Computed values

formula	space group	theory	plasma frequency [eV]	Fermi-surface rms average of vF [×10⁵ m/s]	ρ·λ [×10⁻¹⁶ Ω m²]	smallest principal plasma frequency [eV]	largest intraband plasma frequency [eV]	electrical resistivity times electron mean free path (ρ·λ) for transport along the best axis [×10⁻¹⁶ Ω m²]
orthorhombic GaAl2	#62	r2SCAN	10.88	14.2	6.22	10.58	11.16	5.97